According to MS0, Co7Ni (Fm-3m) has a net magnetic moment of 13.07 μB per formula unit.
According to hybrid DFT (HSE06), NaScTi2O6 (P21/m, #11) has a net magnetic moment of 0.00 μB per formula unit.
At the DFT (r2SCAN) level, MnFeCo (I4mm, #107) shows a net magnetic moment of 7.10 μB per formula unit.
According to hybrid DFT (HSE06), CdInGaTe4 (I-4, #82) has a net magnetic moment of 0.00 μB per formula unit.
At the DFT-PBEsol level, BaMnFeAs2 (I-4m2, #119) shows a net magnetic moment of 1.16 μB per formula unit.
At the DFT (r2SCAN) level, V5Zn (C2/m, #12) shows a net magnetic moment of 0.00 μB per formula unit.
According to DFT (r2SCAN), Pd5AgP (P4/mmm) has a net magnetic moment of 0.00 μB per formula unit.
According to r2SCANh, SrMg3SiN4 (P42/m, #84) has a net magnetic moment of 0.00 μB per formula unit.
According to hybrid DFT (HSE06), Mg2CoCd3 (R-3m, #166) (remark: another spin order may be lower) has a net magnetic moment of 1.87 μB per formula unit.
According to DFT-PBEsol, HfFeCoSi (P4222) (remark: another spin order may be lower) has a net magnetic moment of 0.83 μB per formula unit.
According to r2SCAN+rVV10, CsLa27As26 (Pm-3m, #221) has a net magnetic moment of 0.00 μB per formula unit.
According to DFT-PBEsol, Mn7InN2 (P4/mmm, #123) (remark: doubtful) has a net magnetic moment of 0.44 μB per formula unit.
According to DFT (r2SCAN), Mg2AlSbO6 (R3) has a net magnetic moment of 0.00 μB per formula unit.
At the DFT (r2SCAN) level, Hf2Ti3N4 (P-3m1) shows a net magnetic moment of 0.00 μB per formula unit.
At the r2SCAN+rVV10 level, Cs2GeSe3 (Cmce, #64) shows a net magnetic moment of 0.00 μB per formula unit.
According to DFT-PBEsol, antiperovskite Sm3SnC (remark: 4f moments left out) has a net magnetic moment of 0.00 μB per formula unit.
At the DFT (r2SCAN) level, Eu2MgZnAl6 (C222, #21) (remark: another spin order may be lower) shows a net magnetic moment of 14.03 μB per formula unit.
According to r2SCAN+rVV10, Ge2Bi5 (P-1, #2) has a net magnetic moment of 0.00 μB per formula unit.
According to r2SCAN+U+rVV10, NiVOF5 (P-1, #2) has a net magnetic moment of 0.00 μB per formula unit.
According to rev-vdW-DF2, MnPtSe2S2 (P2/m) (remark: not the ground state) has a net magnetic moment of 2.79 μB per formula unit.
At the r2SCAN+U level, Fr2V3O8 (P4bm, #100) shows a net magnetic moment of 1.00 μB per formula unit.
At the DFT (r2SCAN) level, NaLiCd2 (P4/mmm, #123) shows a net magnetic moment of 0.00 μB per formula unit.
At the DFT (r2SCAN) level, Pb2NiVO6 (C2/m, #12) shows a net magnetic moment of 0.00 μB per formula unit.
At the DFT (r2SCAN) level, V5Ga3 (I4/mcm, #140) shows a net magnetic moment of 0.00 μB per formula unit.
According to DFT-PBEsol, HMnSe2 (Cmcm, #63) (remark: another spin order may be lower) has a net magnetic moment of 3.16 μB per formula unit.
At the BLYP level, MnNi (Pmma, #51) (remark: another spin order may be lower) shows a net magnetic moment of 0.52 μB per formula unit.
At the DFT-PBEsol level, Tl2LiMnH6 (P-3m1) (remark: another spin order may be lower) shows a net magnetic moment of 2.0 μB per formula unit.
At the DFT (r2SCAN) level, Ta4NbW4 (I4/mmm, #139) shows a net magnetic moment of 0.00 μB per formula unit.
At the DFT (r2SCAN) level, Rb2Sb2Fe2O7 (P-3m1, #164) shows a net magnetic moment of 0.00 μB per formula unit.
At the HSEsol level, CdGeP2 chalcopyrite shows a net magnetic moment of 0.00 μB per formula unit.
At the DFT (r2SCAN) level, Cs2CdTl7 (P42/mcm, #132) shows a net magnetic moment of 0.00 μB per formula unit.
According to DFT (r2SCAN), Ca2(NO3)(OH)3 (P-62m, #189) has a net magnetic moment of 0.00 μB per formula unit.